{"formula": "CrPuS3", "sg": "Pnma", "xc": "r2SCAN meta-GGA", "Cr 3d electron count per atom (filled states)": 4.7, "band center ε_3d − EF of occupied Cr states [eV]": -2.79, "Pu 6d electron count per atom (filled states)": 2.1, "Pu 5f electron count per atom (filled states)": 5.3, "band center ε_5f − EF of occupied Pu states [eV]": -1.14, "S 3p electron count per atom (filled states)": 4.5}
{"formula": "Sr₂BaO₃(103) surface", "sg": "Immm, orthorhombic", "case": "terminated by Sr2BaO3 over Sr2BaO3", "xc": "r2SCAN meta-GGA", "outward displacement of the outermost O atoms relative to the slab centre [Å]": -0.11, "outward displacement of the outermost Sr atoms relative to the slab centre [Å]": -0.10, "outward displacement of the outermost Ba atoms relative to the slab centre [Å]": 0.13}